Calculated properties

- Cu3SbSe3 (Pnma): vdW-DF3-opt2 unit cell volume (Z = 4) 574.3 Å³
- CrFe2Ru (P4mm): PET-OMat-S (machine-learned potential) (remark: not the ground state) cell volume V 48.93 Å³, number of atoms in the cell 4
- potassium trifluoroberyllate (KBeF3) (P2_1): r²SCAN+rVV10 volume of the unit cell (Z = 2) 129.8 Å³
- Hg3MgS4 (P3m1): r²SCAN+D4 unit cell volume 199.4 Å³, number of formula units Z 1
- ilmenite-type cadmium titanate: r2SCAN conventional cell volume (hexagonal axes) 354.6 Å³, number of formula units Z 6
- A-type yttria (P-3m1): PW91 cell volume 68.45 Å³, number of formula units Z 1
- Zn7PbO8 (P3m1): PBEsol volume of the unit cell 203.3 Å³, number of formula units Z 1
- AgCuIn2 (Pm): PBEsol volume of the unit cell 75.90 Å³, number of atoms in the cell 4, volume per atom 18.98 Å³
- SnMo2S4Te2 (Cm): r²SCAN+rVV10 cell volume V (Z = 2) 424.3 Å³
- Pd4Cu2TiY (Pmm2): HSE06 conventional cell volume 125.3 Å³, number of atoms in the cell 8
- Mg4CsPAs2 (P4/mmm): vdW-DF-cx unit cell volume (8 atoms) 208.8 Å³
- GaAu2Sr (R-3m): SOGGA11 cell volume V (hexagonal axes) 303.0 Å³, number of atoms in the cell 12
- vacancy-ordered double perovskite rubidium hexaiodoplatinate: PET-MAD-S 1.6+D3(BJ) (machine-learned potential) conventional cell volume 1390 Å³, number of formula units Z 4
- SnSi3C2Ge2 (P3m1): GFN1-xTB (tight binding) volume of the unit cell 132.3 Å³, number of atoms in the cell 8, volume per atom 16.54 Å³
- B2 AgMg: SevenNet-0 (machine-learned potential) unit cell volume (2 atoms) 37.26 Å³
- Na3Ag2AuCl6 (C2/m): PBEsol unit cell volume (24 atoms) 657.0 Å³
- IrSr4O6 (R-3c): PBEsol unit cell volume (hexagonal axes) 954.6 Å³, number of atoms in the cell 66
- SnCuLuS3 (P2_1/m): PET-OMAD-S (machine-learned potential) volume of the unit cell (12 atoms) 237.9 Å³
- CdBa4S5 (I4/m): r2SCAN cell volume V 611.4 Å³, number of formula units Z 2
- HgCs2F4 (I4/mmm): MACE-MPA-0+D3(BJ) (machine-learned potential) cell volume V (Z = 2) 320.4 Å³, volume per atom 22.89 Å³
- Ta3HfC4 (Pmmm): HSE06 volume of the unit cell 90.55 Å³, number of atoms in the cell 8
- Sn2Co3Ag3 (Pm): PET-OMat-S (machine-learned potential) unit-cell volume 129.5 Å³, number of formula units Z 1, volume per atom 16.19 Å³
- HfAg2TlCl8 (P-1): r²SCAN+rVV10 unit cell volume 310.8 Å³, number of formula units Z 1
- Ti2ZnMgO6 (R3): rigid-ion Morse (force field) cell volume V (hexagonal axes, 30 atoms) 313.9 Å³